Cu2SiTe3 (space group Cc) by r²SCAN => lattice thermal conductivity in its best direction at 300 K by the Boltzmann equation in r2SCAN 6.46 W/(m K)
Mg2ZnO3 (space group Immm), temperature: 300 by r²SCAN => lattice thermal conductivity in its best direction at 300 K by the Boltzmann equation in r2SCAN 19.31 W/(m K), mean lattice thermal conductivity with one isotope of each element at 300 K by the Boltzmann equation in r2SCAN 17.49 W/(m K), share of the heat-carrying phonons' scattering that is by four-phonon collisions at 300 K by the Boltzmann equation in r2SCAN 10.4 %, free path beyond which half of the heat is carried at 300 K by the Boltzmann equation in r2SCAN 183.0 nm, lattice thermal conductivity along a at 300 K by the Boltzmann equation in r2SCAN 19.31 W/(m K), lattice thermal conductivity along b at 300 K by the Boltzmann equation in r2SCAN 15.50 W/(m K)
Ba2CrNbO6 (space group R-3m), temperature: 300 by r²SCAN (remark: without scattering by spins) => lattice thermal conductivity in its best direction at 300 K by the Boltzmann equation in r2SCAN 3.97 W/(m K), mean lattice thermal conductivity with one isotope of each element at 300 K by the Boltzmann equation in r2SCAN 3.84 W/(m K), lattice thermal conductivity along a at 300 K by the Boltzmann equation in r2SCAN 3.75 W/(m K), lattice thermal conductivity along b at 300 K by the Boltzmann equation in r2SCAN 3.75 W/(m K), lattice thermal conductivity along c at 300 K by the Boltzmann equation in r2SCAN 3.97 W/(m K)
Tl2BaTe2 (space group R-3m), temperature: 300 by r²SCAN+rVV10 => lattice thermal conductivity in its best direction at 300 K by the Boltzmann equation in r2SCAN 0.70 W/(m K), mean lattice thermal conductivity with one isotope of each element at 300 K by the Boltzmann equation in r2SCAN 0.68 W/(m K), share of the heat-carrying phonons' scattering that is by four-phonon collisions at 300 K by the Boltzmann equation in r2SCAN 12.0 %, free path beyond which half of the heat is carried at 300 K by the Boltzmann equation in r2SCAN 7.5 nm, lattice thermal conductivity along a at 300 K by the Boltzmann equation in r2SCAN 0.67 W/(m K), lattice thermal conductivity along b at 300 K by the Boltzmann equation in r2SCAN 0.67 W/(m K)